Simulation summary

1. Cu5Sn2S7 [C2]: r²SCAN 450 nm reflectance 20 %, 550 nm reflectance 25 %, 633 nm reflectance 25 %, 650 nm reflectance 25 %
2. AuAgPd2 [Imma, no. 74]: r²SCAN 450 nm reflectance 51 %, 550 nm reflectance 57 %, 633 nm reflectance 61 %, 650 nm reflectance 62 %